Simulation summary

## Cu3AgAl3 intermetallic in R3, rhombohedral
r2SCAN results
volume of the conventional unit cell (hexagonal axes, 21 atoms): 288.2 Å³

## Ti8MnCu7 in P4mm
r2SCAN results
volume of the conventional unit cell (Z = 1): 229.6 Å³

## ZrGeO4 in P4/mmm, tetragonal
r2SCAN results
volume of the conventional unit cell (6 atoms): 60.57 Å³

## ZrPtZn intermetallic in P-62m, hexagonal
r2SCAN results
volume of the conventional unit cell: 156.5 Å³
number of formula units Z: 3
volume per atom: 17.38 Å³

## Pb5Se4Te in R-3m
PBEsol results
volume of the conventional unit cell (hexagonal axes, 30 atoms): 880.5 Å³

## PdIr3Si8 in Cmmm
LDA results
volume of the conventional unit cell: 362.2 Å³
number of atoms in the cell: 24

## PbSiCSn in P3m1
rev-vdW-DF2 results
volume of the conventional unit cell (Z = 3): 245.8 Å³

## Ti2TaMoAl12 intermetallic in P4/mmm, tetragonal
r2SCAN results
volume of the conventional unit cell (Z = 1): 246.0 Å³
volume per atom: 15.37 Å³